Computed values

Crystal  Space group  Case  Functional  Remark  Result
tetragonal ordered ZnGe0.5Si0.5N2  I-4  n-type carriers  r²SCAN with spin–orbit coupling  -  Seebeck coefficient S at T = 300 K and doping concentration 1e+18 cm⁻³ -324 uV/K; Seebeck coefficient S at T = 300 K and doping concentration 1e+19 cm⁻³ -144 uV/K; Seebeck coefficient S at T = 300 K and doping concentration 1e+20 cm⁻³ -39 uV/K
laitakarite (Bi4Se3)  R-3m  electrons  HSE06 with spin–orbit coupling  -  Seebeck coefficient S at T = 300 K and doping concentration 1e+18 cm⁻³ -41 uV/K; Seebeck coefficient S at T = 300 K and doping concentration 1e+19 cm⁻³ -42 uV/K; Seebeck coefficient S at T = 300 K and doping concentration 1e+20 cm⁻³ -42 uV/K; Seebeck coefficient S at T = 300 K and doping concentration 1e+21 cm⁻³ -29 uV/K
monoclinic La2Ti2O5Se2  C2/m  hole carriers  HSE06 with spin–orbit coupling  -  Seebeck coefficient S at T = 300 K and doping concentration 1e+18 cm⁻³ 469 uV/K; Seebeck coefficient S at T = 300 K and doping concentration 1e+19 cm⁻³ 271 uV/K; Seebeck coefficient S at T = 300 K and doping concentration 1e+20 cm⁻³ 84 uV/K; Seebeck coefficient S at T = 300 K and doping concentration 1e+21 cm⁻³ 27 uV/K
orthorhombic Ta3S2  Aem2  n-type carriers  HSE06 with spin–orbit coupling  -  Seebeck coefficient S at T = 300 K and doping concentration 1e+18 cm⁻³ 4 uV/K; Seebeck coefficient S at T = 300 K and doping concentration 1e+19 cm⁻³ -13 uV/K; Seebeck coefficient S at T = 300 K and doping concentration 1e+20 cm⁻³ -88 uV/K; Seebeck coefficient S at T = 300 K and doping concentration 1e+21 cm⁻³ -15 uV/K
trigonal CaLaAgF6  P3  n-type carriers  HSE06 with spin–orbit coupling  -  Seebeck coefficient S at T = 300 K and doping concentration 1e+18 cm⁻³ -452 uV/K; Seebeck coefficient S at T = 300 K and doping concentration 1e+19 cm⁻³ -256 uV/K; Seebeck coefficient S at T = 300 K and doping concentration 1e+20 cm⁻³ -89 uV/K; Seebeck coefficient S at T = 300 K and doping concentration 1e+21 cm⁻³ -21 uV/K
Ca4P6N12S  I-43m  electrons  HSE06 with spin–orbit coupling  -  Seebeck coefficient S at T = 300 K and doping concentration 1e+18 cm⁻³ -413 uV/K; Seebeck coefficient S at T = 300 K and doping concentration 1e+19 cm⁻³ -224 uV/K; Seebeck coefficient S at T = 300 K and doping concentration 1e+20 cm⁻³ -71 uV/K
orthorhombic Sr2LaGaO5  Fmmm  n-type carriers  r²SCAN with spin–orbit coupling  -  Seebeck coefficient S at T = 300 K and doping concentration 1e+18 cm⁻³ -620 uV/K; Seebeck coefficient S at T = 300 K and doping concentration 1e+19 cm⁻³ -424 uV/K; Seebeck coefficient S at T = 300 K and doping concentration 1e+20 cm⁻³ -237 uV/K; Seebeck coefficient S at T = 300 K and doping concentration 1e+21 cm⁻³ -90 uV/K
triclinic In4Sn3O12  P1  n-type carriers  HSE06 with spin–orbit coupling  -  Seebeck coefficient S at T = 300 K and doping concentration 1e+18 cm⁻³ -296 uV/K; Seebeck coefficient S at T = 300 K and doping concentration 1e+19 cm⁻³ -122 uV/K; Seebeck coefficient S at T = 300 K and doping concentration 1e+20 cm⁻³ -31 uV/K
monoclinic Sr(IO3)2·H2O  C2/c  n-type carriers  r²SCAN with spin–orbit coupling  -  Seebeck coefficient S at T = 300 K and doping concentration 1e+18 cm⁻³ -589 uV/K; Seebeck coefficient S at T = 300 K and doping concentration 1e+19 cm⁻³ -392 uV/K; Seebeck coefficient S at T = 300 K and doping concentration 1e+20 cm⁻³ -206 uV/K; Seebeck coefficient S at T = 300 K and doping concentration 1e+21 cm⁻³ -68 uV/K
rhombohedral ordered Mg0.8Zn0.2Se  R3m  hole carriers  r²SCAN with spin–orbit coupling  -  Seebeck coefficient S at T = 300 K and doping concentration 1e+18 cm⁻³ 458 uV/K; Seebeck coefficient S at T = 300 K and doping concentration 1e+19 cm⁻³ 262 uV/K; Seebeck coefficient S at T = 300 K and doping concentration 1e+20 cm⁻³ 104 uV/K; Seebeck coefficient S at T = 300 K and doping concentration 1e+21 cm⁻³ 38 uV/K
rhombohedral CuSbS3  R-3  n-type carriers  r²SCAN with spin–orbit coupling  The undoped crystal's own electrons and holes change the coefficient by 10 μV/K or more up to 10¹⁹ per cm³ at 600 K and up to 10²⁰ at 900 K, and the second set's often at heavier doping and lower temperature too. Those values hang on the gap, and on giving electrons and holes the same relaxation time. r2SCAN usually makes a gap too narrow. HSE06 gives these bands a gap of 0.86 eV  Seebeck coefficient S at T = 300 K and doping concentration 1e+18 cm⁻³ -277 uV/K; Seebeck coefficient S at T = 300 K and doping concentration 1e+19 cm⁻³ -158 uV/K; Seebeck coefficient S at T = 300 K and doping concentration 1e+20 cm⁻³ -84 uV/K; Seebeck coefficient S at T = 300 K and doping concentration 1e+21 cm⁻³ -16 uV/K
YSiTe3  P-31m  electrons  r²SCAN with spin–orbit coupling  The undoped crystal's own electrons and holes change the coefficient by 10 μV/K or more up to 10¹⁸ per cm³ at 900 K, and the second set's often at heavier doping and lower temperature too. Those values hang on the gap, and on giving electrons and holes the same relaxation time. r2SCAN usually makes a gap too narrow. HSE06 gives these bands a gap of 1.21 eV  Seebeck coefficient S at T = 300 K and doping concentration 1e+18 cm⁻³ -496 uV/K; Seebeck coefficient S at T = 300 K and doping concentration 1e+19 cm⁻³ -301 uV/K; Seebeck coefficient S at T = 300 K and doping concentration 1e+20 cm⁻³ -134 uV/K; Seebeck coefficient S at T = 300 K and doping concentration 1e+21 cm⁻³ -32 uV/K
Sb2Se3  Fdd2  holes  HSE06 with spin–orbit coupling  -  Seebeck coefficient S at T = 300 K and doping concentration 1e+18 cm⁻³ 379 uV/K; Seebeck coefficient S at T = 300 K and doping concentration 1e+19 cm⁻³ 199 uV/K; Seebeck coefficient S at T = 300 K and doping concentration 1e+20 cm⁻³ 96 uV/K; Seebeck coefficient S at T = 300 K and doping concentration 1e+21 cm⁻³ 48 uV/K
hexagonal ZnO  P63mc  n-type carriers  r²SCAN with spin–orbit coupling  -  Seebeck coefficient S at T = 300 K and doping concentration 1e+18 cm⁻³ -281 uV/K; Seebeck coefficient S at T = 300 K and doping concentration 1e+19 cm⁻³ -112 uV/K; Seebeck coefficient S at T = 300 K and doping concentration 1e+20 cm⁻³ -35 uV/K
orthorhombic BaBi2O6  Fddd  hole carriers  r²SCAN with spin–orbit coupling  -  Seebeck coefficient S at T = 300 K and doping concentration 1e+18 cm⁻³ 627 uV/K; Seebeck coefficient S at T = 300 K and doping concentration 1e+19 cm⁻³ 429 uV/K; Seebeck coefficient S at T = 300 K and doping concentration 1e+20 cm⁻³ 238 uV/K; Seebeck coefficient S at T = 300 K and doping concentration 1e+21 cm⁻³ 88 uV/K
HfRhBi  F-43m  electrons  HSE06 with spin–orbit coupling  -  Seebeck coefficient S at T = 300 K and doping concentration 1e+18 cm⁻³ -330 uV/K; Seebeck coefficient S at T = 300 K and doping concentration 1e+19 cm⁻³ -154 uV/K; Seebeck coefficient S at T = 300 K and doping concentration 1e+20 cm⁻³ -57 uV/K; Seebeck coefficient S at T = 300 K and doping concentration 1e+21 cm⁻³ -70 uV/K